Nd[B(OH)₄](SO₄)·2H₂O (P2₁/m); r²SCAN+rVV10; m_e* along b: 0.51 m₀; c-axis electron effective mass: 0.55 m₀; electron effective mass perpendicular to the bc plane: 0.58 m₀
La₂SeS₂ (Immm); r²SCAN+rVV10; effective electron mass in the a direction: 0.45 m₀; c-axis electron effective mass: 0.86 m₀; m_e* along b: 2.2 m₀
Li₄BeBr₆ (Cc); r²SCAN+rVV10; m_e* at 6° from c: 0.41 m₀; conduction-band effective mass normal to that direction: 0.42 m₀
Co₅RhO₈ (R3̄m); r²SCAN+U; electron effective mass in the ab plane: 0.99 m₀; c-axis electron effective mass: 1.1 m₀
SrWF₆ (P1̄); r²SCAN+U; m_e* at 4° from c: 34 m₀
Cs₂CoTiS₄ (Fddd); r²SCAN+rVV10; effective electron mass in the a direction: 13 m₀
Na₂LaReN₄ (Pmn2₁); DFT (r2SCAN); c-axis electron effective mass: 1.9 m₀; effective electron mass in the a direction: 2.6 m₀; m_e* along b: 3.1 m₀
YBiO₂Br₂ (P4mm); r²SCAN+rVV10; electron effective mass in the ab plane: 0.26 m₀; c-axis electron effective mass: 0.47 m₀
Ce₂O₂S (P3̄m1); DFT (r2SCAN); electron effective mass in the ab plane: 2.5 m₀; c-axis electron effective mass: 2.1 m₀
CsCrVI₆ (P312); r²SCAN+U+rVV10; electron effective mass in the ab plane: 7.3 m₀; c-axis electron effective mass: 8.8 m₀
Tl₂InVBr₆ (P1̄); r²SCAN+U+rVV10; effective mass of electrons at an angle of 4° to the crystallographic a axis: 1.5 m₀; electron effective mass m* along a direction tilted 17° from the reciprocal axis b*: 5.6 m₀
K2Ac2US6 (C2/m); r²SCAN+rVV10; effective electron mass in the a direction: 5.8 m₀; m_e* along b: 8.5 m₀
C₁₀H₈N₂O₅ (Ima2); r²SCAN+rVV10; m_e* along b: 2.0 m₀; effective electron mass in the a direction: 3.2 m₀
Sn3B3O7F (Pna21); DFT (r2SCAN); m_e* along b: 1.6 m₀; c-axis electron effective mass: 2.2 m₀; effective electron mass in the a direction: 2.9 m₀
ZnSnSi2O6 (C2/c); DFT (r2SCAN); m_e* at 19° from c: 0.91 m₀; effective electron mass at 19° to the a* axis: 2.1 m₀; m_e* along b: 2.1 m₀
Na₃SmMn₃O₃(AsO₄)₃ (P6₃/m); r²SCAN+U; electron effective mass in the ab plane: 5.0 m₀; c-axis electron effective mass: 1.5 m₀